DFT results

BCo in I41/amd by PBEsol -> volume of the conventional unit cell (16 atoms) 121.6 Å³